Calculated properties

r²SCAN predicts that Y3CuGeSe7 [P63] has an rms displacement of Y along c at 298 K of 0.114 Å, a square root of the mean-square displacement (MSD) of Y along an axis normal to c at 298 K of 0.097 Å, an rms displacement of Cu along c at 298 K of 0.175 Å, a square root of the mean-square displacement (MSD) of Cu along an axis normal to c at 298 K of 0.100 Å, an rms displacement of Ge along c at 298 K of 0.082 Å and a square root of the mean-square displacement (MSD) of Ge along an axis normal to c at 298 K of 0.093 Å.
r²SCAN gives tetragonal Al4HfRh5 [#123] a plasma frequency of 4.28 eV, a r.m.s. Fermi speed of 6.58 ×10⁵ m/s, a ρλ of 19.7 ×10⁻¹⁶ Ω m², a lowest plasma frequency ωp of 4.24 eV, a highest plasma frequency ωp in any direction of 4.29 eV and a product of resistivity and electron mean free path along the most favourable axis of 18.9 ×10⁻¹⁶ Ω m².
MS-PBEl predicts that the (100) surface of LaIr2GaGe [P4/nmm] (12.6 Å film) (remark: doubtful: it includes the strain energy of another functional's geometry) has an E_surf of 1.39 J/m^2.
r²SCAN predicts that the tetragonal NbPd4(100) surface [#87] (9.4 Å slab) has an E_surf of 2.11 J/m^2.
HSE gives trigonal In2Sn2Sr [#164] a calculated Eg of 0.00 eV.
r2SCAN with spin–orbit coupling gives triclinic C28H24N6NiO4S4 [#2] an energy separation of the spin-split valence bands of 0.00 meV, an α (VB spin splitting) of 0.00 eV Å, a conduction-band spin splitting of 0.00 meV and a CB spin-splitting coefficient α of 0.00 eV Å.
HSE predicts that trigonal Br6CsKPa [#163] has a calculated direct gap Eg^dir of 3.41 eV.
r2SCAN+DMFT at 600 K with a fixed double counting predicts that TiMnCo4Zn2 [P4/mmm] (double counting: fixed, bands: r2scan, kelvin: 600) has a relative resistivity variation (assumed scattering rate 1/τ → 0.1/τ) of 24 % and an electronic thermal conductivity κe in the paramagnetic state at 600 K from DMFT of 7.5 W m⁻¹ K⁻¹.
r2SCAN shifted to the HSE06 gap with spin–orbit coupling gives tetragonal BiOS2Y [#129] a calculated energy difference ΔE (absorption onset minus band gap) of 0.00 eV and an ideal solar cell efficiency η (thickness L = 0.5 μm, direct absorption) of 15.9 %.
r²SCAN predicts that tetragonal AuNbRh2 [#123] has a plasma frequency of 3.16 eV, a r.m.s. Fermi speed of 4.62 ×10⁵ m/s, a ρλ of 26.9 ×10⁻¹⁶ Ω m², a lowest plasma frequency ωp of 2.81 eV, a highest plasma frequency ωp in any direction of 3.33 eV and a product of resistivity and electron mean free path along the most favourable axis of 25.9 ×10⁻¹⁶ Ω m².
r²SCAN gives ScZrRuCu [P4mm] an incompressibility of 130 GPa.
HSE06 with spin–orbit coupling gives valence-band holes in chalcopyrite As2CdGe [#122] a (S²σ/τ)_max at T = 300 K of 6.4 ×10¹⁰ W/(m K² s), a (S²σ/τ)_max at T = 600 K of 23 ×10¹⁰ W/(m K² s) and a (S²σ/τ)_max at T = 900 K of 45 ×10¹⁰ W/(m K² s).
r2SCAN+rVV10 predicts that LiPbP [R-3m] has an average net Bader charge per Li atom of 0.87 e, an average net Bader charge per Pb atom of 0.55 e and an average net Bader charge per P atom of -1.42 e.
PET-MAD-S 1.6 (machine-learned potential) gives trigonal KRhTe2 [#164] a GH of 23.31 GPa, an aggregate Young's modulus Y (VRH) of 59.51 GPa, a C11 of 86.29 GPa, a C12 of 34.07 GPa, a C13 of 26.08 GPa and a C33 of 61.57 GPa.
r²SCAN gives rhombohedral Ir5O15Sr6 [#155] an E_hull of 46 meV atom⁻¹, an E_coh of 5.33 eV/atom, a theoretical density of 8.04 g/cm^3 and a formation energy per atom including spin-orbit coupling of -1.924 eV/atom.
diffusion Monte Carlo on cohesion (with LDA's fixed nodes) predicts that Sr3C4Te [C2/m] has an E_coh (DMC) of 5.34 eV/atom.
LDA predicts that tetragonal BiBrO has a median of the optical transition energies of 5.232 eV and a hole effective mass mh* harmonically averaged over directions of 1.034 m_e.
r²SCAN gives NdZnIn [P63/mmc] (remark: metallic, and in good metals electrons carry most of the heat) a Pugh's ratio B/G of 1.35, a longitudinal sound velocity of 4.21 km/s, a vt of 2.57 km/s, an average sound speed v_avg of 2.83 km/s, a Debye temperature (ΘD) of 291 K and a κL,min of 0.62 W m⁻¹ K⁻¹.
r2SCAN+rVV10 predicts that non-crystalline La18.2Zr14.5Hf3.6O63.6 (remark: a learned potential made the glass) has a mean Born effective charge of hafnium of 4.76 e, a mean Born effective charge of lanthanum of 4.20 e, a mean Born effective charge of oxygen of -2.62 e and a mean Born effective charge of zirconium of 5.02 e.
r2SCAN+rVV10 gives the Heusler Co2FeGe(211) surface an E_vac − EF of 4.36 eV.
HSE gives the Zr_Sc defect in zircon-type O4ScV [#141] (remark: further charges may be stable) a PL band width W(300 K) for hole capture by the 0 state of 0.79 eV.
r²SCAN gives cubic CuPd7 [#225] a Pd–Cu nearest-neighbor distance of 2.74 Å and a distance between nearest palladium atoms of 2.74 Å.
r²SCAN predicts that orthorhombic La3Pt2Zn9 [#71] has a plasma frequency of 3.64 eV, a r.m.s. Fermi speed of 4.88 ×10⁵ m/s, a ρλ of 19.5 ×10⁻¹⁶ Ω m², a lowest plasma frequency ωp of 2.82 eV, a highest plasma frequency ωp in any direction of 4.45 eV and a product of resistivity and electron mean free path along the most favourable axis of 13.6 ×10⁻¹⁶ Ω m².
r²SCAN predicts that cubic GaMn3N [#221] has an electric field gradient (EFG) Vzz at manganese nuclei of -7.42 ×10²¹ V/m², an EFG asymmetry parameter η at the Mn site of 0.07, an abs(CQ) for Mn of 59.2 MHz, a maximum manganese nuclear quadrupole resonance (NQR) frequency of 17.8 MHz, an electric field gradient (EFG) Vzz at gallium nuclei of 1.15 ×10²¹ V/m² and an EFG asymmetry parameter η at the Ga site of 0.00.